Simulation summary

PET-OMat-S (machine-learned potential) gives Si5C in P3m1 a lowest optical-branch frequency at the BZ center (negative for an imaginary mode) of 99.26 1/cm.
r2SCAN+rVV10 gives Tl3AsSe3 (thallium arsenic selenide) in R3m a Vzz(Se) of 31.1 ×10²¹ V/m² and a Se-site field-gradient asymmetry parameter of 0.10.
DFT-HSE06 predicts that K2Mn2O3 in P2_1/c has a theoretical energy band gap of 2.5 eV.
r2SCAN+rVV10 predicts that KDyS2 in R-3m has an incompressibility of 50 GPa.
DFT-r2SCAN gives Sc3Ni4 in R-3 (remark: metallic, and in good metals electrons carry most of the heat) a ratio of bulk modulus to shear modulus of 3.85, a speed of longitudinal sound waves of 5.18 km s⁻¹, a vt of 2.28 km s⁻¹, an average sound speed v_avg of 2.57 km s⁻¹, a Debye temperature TD of 311 K and a κ_min of 0.90 W m⁻¹ K⁻¹.
DFT-HSE06 gives double perovskite Sr2MgOsO6 a magnetization M of 0.0 Bohr magnetons per atom.
DFT-r2SCAN gives CeNi4Cd in F-43m a Vzz(Ce) of 0.00 ×10²¹ V/m², a Vzz(Ni) of -3.72 ×10²¹ V/m², a Ni-site field-gradient asymmetry parameter of 0.00, a Ni quadrupolar coupling magnitude of 14.6 MHz, a highest NQR transition frequency for Ni of 7.29 MHz and a Vzz(Cd) of 0.00 ×10²¹ V/m².
r2SCANh gives V3O5 (trivanadium pentoxide) in P2/c a magnetization M of 0.6 Bohr magnetons per atom.
DFT-r2SCAN gives Ba8AuZn2 in C2/m an electronic density of states N(EF) with SO coupling of 0.84 per eV per atom.
HSE06+SOC gives holes in Ag5(PO4)Te in P4/nmm a maximum PF/τ at 300 K with a Seebeck coefficient of at least 100 μV/K in magnitude of 18 ×10¹⁰ W/(m K² s).
r2SCAN+rVV10 predicts that C11H9BrN4S in Pc has a me* of 7.90 m_e.
GW (G₀W₀@r2SCAN) predicts that SrCa2O3 in P-3m1 has a theoretical direct band gap of 6.34 eV, a quasiparticle weight at the valence band maximum of 0.77, a quasiparticle weight at the conduction band minimum of 0.85, a bandgap calculated with spin–orbit coupling (SOC) of 6.00 eV and a theoretical smallest same-k valence-to-conduction gap with SOC of 6.32 eV.
r2SCAN+SOC gives HfNi5 in Cmmm a total spin magnetisation (μ₀M_spin) of 0.19 T.
DFT-HSE06 gives the (100) cubic GaMo4Se8 surface (terminated by 4 Se over 2 Mo, from the bulk band edges) a surface ionization potential (IP) of 5.5 eV.
DFT-r2SCAN gives Y2Ti2O7 (yttrium dititanate) in C2/m a ⟨V_Bader⟩(Y) of 13.1 Å3, a ⟨V_Bader⟩(Ti) of 7.9 Å3 and a ⟨V_Bader⟩(O) of 17.2 Å3.
r2SCAN+rVV10 predicts that Cs4MgO3 in P-1 has a ΔHf of -1.6 eV atom⁻¹.
r2SCAN+rVV10 gives CaLa3As4 in Pm-3m a Ca-3d N(EF) per eV per Ca atom of 0.18, a La-5d N(EF) per eV per La atom of 0.23, a La-4f N(EF) per eV per La atom of 0.12, an As-4s N(EF) per eV per As atom of 0.003 and an As-4p N(EF) per eV per As atom of 0.96.
DFT-r2SCAN predicts that Sr4Zr3TiO12 in P4/mmm has an incompressibility of 169 GPa.
DFT-r2SCAN gives Sr3Ir4Ga4 in I-43m a Sr-projected mean phonon frequency of 107 1/cm, an Ir-projected mean phonon frequency of 118 1/cm and a Ga-projected mean phonon frequency of 167 1/cm.
optB86b-vdW gives CdB2SiO6 in R-3 a theoretical energy band gap of 4.2 eV.
r2SCAN+rVV10 gives Cd2PbAs2 in P-3m1 a perceptual lightness L* of 80, an a* value of -3, a CIE 1976 b* coordinate of -5 and a chroma C* of 6.
DFT-r2SCAN gives TiNbMoPd in P4mm an Im ε_inter at ħω = 0.5 eV of 78, an Im ε_inter at ħω = 0.75 eV of 48, an Im ε_inter at ħω = 1 eV of 44, an Im ε_inter at ħω = 1.25 eV of 36, an Im ε_inter at ħω = 1.5 eV of 36 and an Im ε_inter at ħω = 2 eV of 36.
r2SCAN+U+rVV10 gives CoAuF6 in P-1 an elastic constant C44 of 21.4 GPa, an elastic constant C55 of 36.0 GPa, an elastic constant C66 of 18.7 GPa, an elastic constant C14 of -15.2 GPa, an elastic constant C15 of 7.7 GPa and an elastic constant C16 of 5.1 GPa.
GW (G₀W₀@r2SCAN) predicts that Ca2Mo3O8 in P-1 has a magnitude of the valence-band-edge exchange splitting of 0.18 eV, a magnitude of the conduction-band-edge exchange splitting of 0.05 eV, a quasiparticle weight at the valence band maximum of 0.69 and a quasiparticle weight at the conduction band minimum of 0.69.
DFT-r2SCAN gives Ag6In2Al in C2/c a shortest Ag–Al distance of 2.74 angstrom and a shortest Ag–In distance of 2.89 angstrom.
DFT-r2SCAN gives Be2ZnCdS4 in Pc (remark: without LO-TO splitting) an ω_max(Γ) of 562 1/cm.
r2SCAN+U predicts that Cu2Mn(AsO4)2 in P-1 has a shortest As–O distance of 1.68 angstrom, a shortest Cu–O distance of 1.90 angstrom and a shortest Mn–O distance of 2.12 angstrom.
DFT-r2SCAN predicts that the (010) Ru3NiAl6 surface in Amm2 (6.5 Å slab) has a specific surface energy of 1.9 J/m^2.
r2SCAN+rVV10 predicts that Nb2MoSe6 in C2/m has an elastic constant C46 of 17.8 GPa.
DFT-r2SCAN predicts that Ca2Zn16Al in R3m has a volume-normalized absorption cross section of a small nanosphere in water (400–700 nm) of 8.5 μm²/μm³ and a volume-normalized absorption cross section of a small nanosphere in water (700–1350 nm) of 3.6 μm²/μm³.
DFT-r2SCAN gives the point defect Si_{P} (site 2 of 2) in InAl3PAs3 in Pm (on 1 of 4 sublattice sites) a theoretical widest band gap in the vicinity of the Fermi level of 1.449 eV and a theoretical E_gap (HOMO-LUMO) of 0.000 eV.
DFT-r2SCAN gives Ba3AgAu3 in Imm2 a resistivity × MFP, worst axis of 26.6 ×10⁻¹⁶ Ω m².